Calculated properties

Formula, Space group, System, Theory, Remark, Result
SnS2, R-3m, "Cl incorporated on the S sublattice (Cl_S), multiplicity 6, Wyckoff letter c, fractional position 0, 0, 0.36", r²SCAN+rVV10 with HSE06 band edges, further charges may be stable, unpaired electrons (charge +1) 0.00; unpaired electrons (charge 0) 1
Ag2HgI4, P-42m, -, r²SCAN+rVV10, without LO-TO splitting, top optical phonon 125 cm⁻¹
CoSnBr6, C2/c, -, r²SCAN+U+rVV10, -, hole mass (along a) 2.5 m_e; hole mass (along b) 3.4 m_e; hole mass (along c) 44 m_e
CuInZrSe3, Cmcm, "Se vacancy, site 8f at 0 0.37 0.05", DD-RSH-CAM, further charges may be stable, transition level above valence band (+2/0) 0.56 eV; transition level below conduction band (+2/0) 0.15 eV
LaPtSi3, I4mm, -, HSE06 hybrid DFT, -, lowest optical phonon at the zone centre (negative if imaginary) 106.6 cm⁻¹
BaSrVF6, P-31c, -, r²SCAN + SOC, -, "orbital moments (spins along c, V) -0.026 μB; orbital moments (spins along [1 −1 0], V) -0.026 μB"
CsRb4F5, C2/m, -, r2SCAN meta-GGA, -, volume 23.3 Å³ per atom
tetragonal SnF4(001) grown on cubic BN(100), -, -, r²SCAN+rVV10, -, work of separation 1.91 J/m²; shortest distance across 1.32 Å; interface dipole 1.93 eV